First-principles data

According to r²SCAN, Mg<sub>3</sub>NaK<sub>4</sub>F<sub>12</sub> in Im-3m has a per-atom electron population of the occupied K(3p) states of 6.0, an occupied K 3p band centre relative to E<sub>F</sub> of -9.34 eV, a per-atom electron population of the occupied F(2p) states of 5.8 and an occupied F 2p band centre relative to E<sub>F</sub> of -1.08 eV.

According to r²SCAN, UKO<sub>3</sub>Br in Cmcm has a per-atom electron population of the occupied K(3p) states of 6.0, a band center ε_3p − E<sub>VBM</sub> of occupied K states of -11.82 eV, a per-atom electron population of the occupied U(6d) states of 1.7, a band center ε_6d − E<sub>VBM</sub> of occupied U states of -3.47 eV, a per-atom electron population of the occupied U(5f) states of 2.6 and a band center ε_5f − E<sub>VBM</sub> of occupied U states of -2.08 eV.